BEEF-vdW predicts that TaIr<sub>7</sub> [Fm-3m, No. 225] has a bulk elastic modulus of 317 GPa.
r²SCAN predicts that Y<sub>2</sub>PdZn [P4/mmm, No. 123] has a bulk elastic modulus of 80 GPa.